Task: estimate the HSE06 result for Mg on Al's site next to Sc on Al's site in wurtzite AlN in P63mc.
Answer: net spin moment (charge 0) 1 μB and net spin moment (charge -1) 0 μB

Task: estimate the HSE06 result for C on the N site complexed with O on the N site in c-BN.
Answer: net spin moment (charge +1) 1 μB and net spin moment (charge 0) 0 μB

Q: What does HSE06 give for an Al substitutional complexed with an As substitutional in cubic diamond (C)?
A: The net spin moment (charge +2) is 0 μB, the net spin moment (charge +1) is 1 μB and the net spin moment (charge 0) is 0 μB.

Task: estimate the HSE06 result for antisite Zn on the Ga sublattice complexed with an interstitial H atom in InGaZnO4 in P2/m (an ordered alloy).
Answer: net spin moment (charge +1) 1 μB and net spin moment (charge 0) 0 μB

Q: What does HSE06 give for Ga on the Sn site complexed with In on the Sn site in cassiterite (SnO2) (remark: the host may rearrange around Ga_Sn–In_Sn(0))?
A: The net spin moment (charge 0) is 0 μB.

Q: What does HSE06 give for N on O's site next to Si on Zr's site in monoclinic ZrO2 in P21/c?
A: The net spin moment (charge +3) is 0 μB, the net spin moment (charge +2) is 1 μB and the net spin moment (charge -1) is 0 μB.

Task: estimate the HSE06 result for a vacancy on the O sublattice in anatase TiO2 in I41/amd.
Answer: net spin moment (charge +2) 0 μB

Task: estimate the HSE06 result for F on the O site complexed with N on the O site in monoclinic Ga2O3 (remark: F_O–N_O(+4) may not be converged).
Answer: net spin moment (charge +4) 2 μB